According to r2SCAN+rVV10 with HSE06 band edges, an YSi2(10-10) (P6/mmm) contact on Bi2O2Te(112) (I4/mmm), fit 3 (remark: this method failed a lab check: a barrier's change between two metals on one substrate) has a p-SBH of 0.672 eV.
According to r2SCAN with hybrid band edges, a-PrYO3 on 4H-SiC (remark: a learned potential made the glass; 4f levels left out) has a valence band step from the insulator to the semiconductor of 2.163 eV.